{"formula": "monoclinic NaGa2UI8", "sg": "P2/m, monoclinic", "xc": "r2SCAN+U", "average volume of sodium atoms by Bader partitioning [Å³]": 10.4, "average volume of gallium atoms by Bader partitioning [Å³]": 20.8, "average volume of uranium atoms by Bader partitioning [Å³]": 22.5, "average volume of iodine atoms by Bader partitioning [Å³]": 50.4}